Computed values

At the r²SCAN level, La$_{5}$Al$_{3}$Ti$_{3}$O$_{18}$ (P$\bar{1}$) shows a unit cell volume of 678.6 Å³ and a number of atoms in the cell of 58.
At the r²SCAN+SOC level, Zr4Ag (I4/mmm) shows a unit-cell volume (10 atoms) of 219.3 Å³.